r2SCANh run on SnRb5P3 in Pnma finished: E_form = -0.4 eV atom⁻¹
DFT-r2SCAN run on CaAg2Au4Ge in R-3m finished: E_form = -0.2 eV atom⁻¹
DFT-r2SCAN run on KBa2Ga2F11 in I4/mmm finished: E_form = -3.5 eV atom⁻¹
DFT-r2SCAN run on NbZr4C5 in I4/m finished: E_form = -0.9 eV atom⁻¹
DFT-r2SCAN run on Al2Sc3 in P42/mnm finished: E_form = -0.4 eV atom⁻¹
DFT-r2SCAN run on Rb3ScTa2O8 in P-3m1 finished: E_form = -2.9 eV atom⁻¹
HSE06+D3(BJ) run on MgV2F6 in C2/m (remark: not the ground state) finished: E_form = -3.2 eV atom⁻¹
DFT-r2SCAN run on Nb2BaO6 in Pmma finished: E_form = -3.1 eV atom⁻¹